{"formula": "yttrium copper sulfide YCu3S3", "sg": "R-3", "xc": "DFT (r2SCAN)", "rms vibrational amplitude of yttrium in the c direction at 298 K [Å]": 0.084, "298 K rms displacement ⟨u_⊥c²⟩^(1/2) of yttrium atoms [Å]": 0.083, "rms vibrational amplitude of copper in the c direction at 298 K [Å]": 0.126, "298 K rms displacement ⟨u_⊥c²⟩^(1/2) of copper atoms [Å]": 0.123, "rms vibrational amplitude of sulfur in the c direction at 298 K [Å]": 0.091, "298 K rms displacement ⟨u_⊥c²⟩^(1/2) of sulfur atoms [Å]": 0.087}